Calculated properties

| Crystal | Space group | Functional | Adhesion energy per unit area on GaN(10−10) from r2SCAN DFT [J/m²] | r2SCAN interfacial energy with GaN(10−10) [J/m²] | Wetting ratio on GaN(10−10) (r2SCAN) |
|---|---|---|---|---|---|
| PaN | Fm-3m | DFT (r2SCAN) | 2.01 | 1.76 | 0.53 |